formula  symmetry  case  method  result
Ba2HfSe2S2  No. 139  F on the S site  r2SCAN+rVV10 with HSE06 band edges  transition level above valence band (+1/0) 1.40 eV; transition level below conduction band (+1/0) 0.01 eV
hafnium titanium sulfide Hf2TiS6  No. 12  N on the S site, site 4i at 0.03 0 0.29  r2SCAN+rVV10 with HSE06 band edges  transition level above valence band (0/-1) 0.01 eV; transition level below conduction band (0/-1) 1.30 eV